Computed values

Crystal, Space group, System, Method, Static dielectric constant ε0, experiment
monoclinic MnPO4·H2O, No. 15, -, r2SCAN+U and HSE06, 7, -
monoclinic ferric niobate, No. 13, -, "r2SCAN+U, with HSE06's ε∞", 30, -
monoclinic Cs1 K1 O3 Sn2, No. 5, -, DFT-r2SCAN, 9, -
Co3(BO3)2, Pnnm, -, r2SCAN+U and HSE06, 9, -
Gd3SbO7, Cmcm, -, r2SCAN and HSE06, 28, -
tetragonal ferrous chromite, -, -, r2SCAN+U and HSE06, 15, "FeCr2O4 (chromite, Fd-3m): static permittivity 15.5"
orthorhombic Al1 Cd2 N4 P1, No. 31, -, DFT-r2SCAN, 11, -
CuAuAl2O4, P-6m2, -, DFT-r2SCAN, 10, -
Mg6SO3Se2, P1, "+3% biaxial strain in the (100) plane, other dimensions held", DFT-PBEsol, 10, -
rhombohedral cesium hexafluoroiodate(V) (CsIF6), No. 166, -, DFT-PBEsol, 8, -
Be2CdZnSe4, P3m1, -, r2SCAN+D3(BJ)-ATM, 9, -
tetragonal B1 Cu2 In1 S4, No. 82, -, DFT-r2SCAN, 10, -
triclinic Al1 Ga1 Hg1 Se1 Te3, No. 1, -, DFT-r2SCAN, 13, -
NSe2, P1, -, r2SCAN and r2SCAN+rVV10, 5, -
tetragonal Hf2 Ni4 Sb4 Zr1, No. 121, -, DFT-r2SCAN, 21, -
rhombohedral perovskite BiAlO3, -, applied [1-100]–[11-20] shear of +6.75%, DFT-r2SCAN, 49, "unstrained BiAlO3 (rhombohedral, R3c): static permittivity 94.2 (ceramic, 298 K)"
Ca4(CN2)N2, Pnma, -, DFT-r2SCAN, 15, -
monoclinic O9 P2 Se2, No. 9, -, DFT-r2SCAN, 31, -
tetragonal Mg1 Sn1 Te4 Zn2, No. 82, -, DFT-PBEsol, 14, -
tetragonal zinc carbodiimide (ZnCN2), No. 122, under uniaxial strain of -0.5% in the [110] direction, DFT-r2SCAN, 7, -
half-Heusler TbPtSb, -, -, DFT-r2SCAN, 19, -
fluorite-type barium difluoride, -, -, RPBE, 11, "static permittivity 7.35 (single crystal, 300 K, at 7.9 GHz)"
PdP2O6, Pmna, -, DFT-r2SCAN, 5, -
cubic Be1 Cd3 S4, No. 215, -, DFT-r2SCAN, 9, -